Calculated properties

According to r²SCAN+D4, the (01$\bar{1}$8) facet of Cu$_{2}$SeY$_{2}$ (R$\bar{3}$m, no. 166) has a work function of 3.6 eV.
At the hybrid DFT (HSE06) level, the (100) facet of AgHfNb (P4/nmm, no. 129) (6.8 Å thin film) shows a work function of 3.6 eV.
At the DFT (r2SCAN) level, the (213) facet of HfInRh$_{2}$ (I4/mmm, no. 139) shows a work function of 4.2 eV.
According to DFT (r2SCAN), the (130) facet of NSiV$_{3}$ (Cmcm, no. 63) has a work function of 4.2 eV.
According to hybrid DFT (HSE06), the (100) facet of NScTi (Pnma, no. 62) (10.6 Å thin film) (remark: doubtful: the cells may differ in a second way, such as a distortion that only some of them made, so their differences needn't come from the stated change) has a work function of 3.3 eV.
According to DFT-PBEsol, the (110) surface of MgPd2Zn (P4/mmm) (4.2 Å film) has a work function of 4.3 eV.
According to DFT (r2SCAN), the (0001) facet of HfN$_{2}$Sc (P$\bar{3}$m1, no. 164) has a work function of 3.8 eV.
According to DFT-PBEsol, the (100) facet of AgIn$_{5}$La$_{6}$ (Cmmm, no. 65) (8.2 Å thin film) has a work function of 3.4 eV.
At the DFT (r2SCAN) level, the (101) facet of CoSc$_{2}$ (I4/mcm, no. 140) (outermost layer a half-occupied layer of Co, subsurface Sc) shows a work function of 2.8 eV.
According to DFT (r2SCAN), the (201) facet of Ni$_{3}$Se$_{4}$Te$_{2}$ (C2/m, no. 12) (outermost layer Se, subsurface Se) has a work function of 5.2 eV.
According to DFT (r2SCAN), the (1$\bar{1}$0) facet of Ga$_{2}$Mn (P$\bar{1}$, no. 2) has a work function of 4.2 eV.
At the hybrid DFT (HSE06) level, a slab model of the (110) surface of FeGaMn$_{2}$ (about 8 Å thick, with tin in place of the outermost gallium) (remark: doubtful) shows a work function of 4.3 eV.
At the DFT (r2SCAN) level, the (001) facet of AgAu$_{3}$Sc (Cm, no. 8) (outermost layer Au, subsurface Au and Sc) shows a work function of 4.8 eV.
At the DFT (r2SCAN) level, the (100) facet of AgBa$_{4}$Zn$_{3}$ (Pmm2, no. 25) (outermost layer Ba$_{2}$AgZn, subsurface Ba$_{2}$Zn$_{2}$) shows a work function of 2.6 eV.
According to DFT (r2SCAN), the (010) facet of ClN$_{2}$Sr$_{2}$ (C2/c, no. 15) (4.1 Å thin film) has a work function of 1.6 eV.
According to DFT (r2SCAN), the (51$\bar{1}$) facet of Co$_{2}$Fe$_{8}$Ga (C2/m, no. 12) has a work function of 4.8 eV.
At the DFT (r2SCAN) level, the (010) facet of FePd$_{5}$ (Cmmm, no. 65) shows a work function of 4.8 eV.
At the DFT (r2SCAN) level, the (10-11) surface of C40 NbSi2 (P6222) shows a work function of 4.7 eV. In the lab, NbSi2 (P6222) shows a work function of 4.2 eV.
At the DFT (r2SCAN) level, a (1 1 0)-oriented ErCu4Al8 surface (I4/mmm, no. 139) (outermost layer a half layer of Al, subsurface ErCu2) shows a work function of 4.0 eV.
According to DFT (r2SCAN), the (001) surface of Ti2ON (P4/mmm) (ending in TiO over TiN) has a work function of 1.9 eV.
According to DFT (r2SCAN), the (103) facet of Ni$_{5}$P$_{2}$Sr (Immm, no. 71) has a work function of 3.8 eV.
At the DFT (r2SCAN) level, the (001) facet of NiPd$_{5}$ (P4/mmm, no. 123) (outermost layer Pd, subsurface Pd, Pd, Pd and Ni) shows a work function of 5.1 eV.
At the DFT (r2SCAN) level, the (001) facet of tricopper silicide (Pmmn, no. 59) (outermost layer Cu, subsurface Si) shows a work function of 4.7 eV.
According to DFT (r2SCAN), the (0001) facet of Ca$_{2}$RhZn$_{3}$ (R$\bar{3}$m, no. 166) (outermost layer 3 Zn, subsurface Ca) has a work function of 4.4 eV.
According to DFT (r2SCAN), the (021) surface of Hf3S (Cmcm) has a work function of 3.4 eV.
According to r²SCAN+rVV10, the (001) facet of CCaFe (P4/nmm, no. 129) has a work function of 3.7 eV.
At the DFT (r2SCAN) level, a (2 1 1)-oriented Dy2RhAg surface (Fm-3m, no. 225) shows a work function of 3.2 eV.
At the DFT-PBEsol level, the (110) facet of PtRhRu$_{2}$ (P4mm, no. 99) (5.7 Å thin film) shows a work function of 5.2 eV.
According to DFT (r2SCAN), the (101) facet of In$_{2}$La (Imma, no. 74) (outermost layer La, subsurface 2 In) has a work function of 2.9 eV.
At the r²SCAN+SOC level, the (110) facet of Ga$_{4}$RhSc$_{5}$ (P4/mmm, no. 123) (7.0 Å thin film) shows a work function of 4.0 eV.
At the DFT (r2SCAN) level, the (331) facet of L21 Co$_{2}$MnSi shows a work function of 4.3 eV.
According to WC, the (11-20) surface of Y2PdSe (R-3m) (7.9 Å film) has a work function of 3.3 eV.